1. ordered MgBr₀.₅Cl₁.₅ (R3̄m), promethium-for-magnesium substitution (Pm_Mg), position 3a, x/a = 0, y/b = 0, z/c = 0: DD-RSH-CAM (remark: 4f levels left out) transition level above valence band (+1/0) 5.82 eV, transition level below conduction band (+1/0) 2.60 eV, transition level above valence band (0/-1) 7.47 eV, transition level below conduction band (0/-1) 0.95 eV, transition level above valence band (-1/-2) 7.73 eV, transition level below conduction band (-1/-2) 0.69 eV
2. ordered PbZr₀.₅Ti₀.₅O₃ (R3m), iron-for-titanium substitution (Fe_Ti): r²SCAN with HSE06 band edges (remark: further charges may be stable) transition level above valence band (+1/-1) 0.93 eV, transition level below conduction band (+1/-1) 2.96 eV, transition level above valence band (-1/-2) 3.02 eV, transition level below conduction band (-1/-2) 0.86 eV
3. Na₂AuSb (Cmcm), tellurium-for-antimony substitution (Te_Sb): HSE06 (remark: further charges may be stable) transition level above valence band (+1/0) 0.67 eV, transition level below conduction band (+1/0) 0.00 eV
4. C₄H₅AgN₂ (P2₁/c), hydrogen vacancy (V_H), Wyckoff 4e, x = 0.16, y = 0.48, z = 0.11: HSE06 transition level above valence band (+1/0) 0.54 eV, transition level below conduction band (+1/0) 4.04 eV, transition level above valence band (0/-1) 3.29 eV, transition level below conduction band (0/-1) 1.29 eV